Simulation summary

r2SCAN+rVV10 run on orthorhombic Ru2Si3 (021) finished: surface electron affinity (semilocal DFT) = 4.32 eV, semilocal ionisation potential IP = E_vac − EV = 4.99 eV